HSE06 + spin-orbit coupling run on BaAg2GeSe2S2 [C2], electrons finished: thermoelectric power at 900 K and a carrier density of 1e+18 cm⁻³ = -561 uV/K, thermoelectric power at 900 K and a carrier density of 1e+19 cm⁻³ = -365 uV/K, thermoelectric power at 900 K and a carrier density of 1e+20 cm⁻³ = -186 uV/K, thermoelectric power at 900 K and a carrier density of 1e+21 cm⁻³ = -76 uV/K
r2SCAN meta-GGA run on Cu3Te2Se [Imm2] finished: real dielectric function ε_1(633 nm) = -5.9, Im(ε) at 633 nm = 1.5
r2SCAN with HSE06 band edges run on Cd₂ZnS₃ [#44], F substitutional on S, Wyckoff position 2b at (0, 0.5, 0.72), most favourable chemical potential limit for the defect (remark: further charges may be stable) finished: energy of formation for net charge +1 with the electron chemical potential at the VBM = -0.69 eV, energy of formation for net charge -1 with the electron chemical potential at the VBM = 3.79 eV
r2SCAN meta-GGA run on PdAl [#198] finished: plasma frequency = 4.18 eV, square root of the mean-square Fermi velocity = 6.18 ×10⁵ m/s, ρλ = 18.5 ×10⁻¹⁶ Ω m²
SCAN+rVV10 run on BaSi₆N₈O [#44], biaxially strained by -2.4% in the (001) plane finished: calculated E_g (direct) = 4.976 eV
r2SCAN meta-GGA run on Ba₂Sc₂O₅ [#12] finished: lowest Γ-point phonon frequency excluding acoustic modes (imaginary reported as negative) = 83.38 1/cm
r2SCAN meta-GGA run on La2ScZrPt2 [Ibam] finished: C11 = 120 GPa, C12 = 67.7 GPa, C13 = 59.2 GPa, C22 = 133 GPa, C23 = 71.2 GPa, C33 = 119 GPa
GGA-PBEsol run on Cd₅HgS₆ [#156] finished: formation energy = -0.57 eV atom⁻¹